DFT results

| compound | space group | theory | result |
|---|---|---|---|
| C12H11Br2NO2 | P-1, triclinic | r2SCAN+rVV10 shifted to the HSE06 gap | absorption threshold for vertical transitions at α = 10 μm⁻¹ 3.16 eV; direct optical absorption coefficient α at λ = 589 nm 0.00 per μm; ideal solar conversion efficiency of a 0.5 micron thick PV cell without phonon-assisted absorption 4.3 % |
| cesium sodium vanadium chloride Cs2NaVCl6 | Fm-3m, cubic | r2SCAN+U+rVV10 shifted to the HSE06 gap | absorption threshold for vertical transitions at α = 10 μm⁻¹ 4.54 eV; direct optical absorption coefficient α at λ = 589 nm 0.00 per μm; ideal solar conversion efficiency of a 0.5 micron thick PV cell without phonon-assisted absorption 1.1 % |
| Na2Ca2F7 | P-4m2 | r2SCAN shifted to the HSE06 gap | absorption threshold for vertical transitions at α = 10 μm⁻¹ 2.09 eV; ideal solar conversion efficiency of a 0.5 micron thick PV cell without phonon-assisted absorption 27.0 % |
| Sr2CoNbO6 | Fm-3m | r2SCAN+U shifted to the HSE06 gap | absorption threshold for vertical transitions at α = 10 μm⁻¹ 4.36 eV; direct optical absorption coefficient α at λ = 589 nm 0.00 per μm; ideal solar conversion efficiency of a 0.5 micron thick PV cell without phonon-assisted absorption 0.1 % |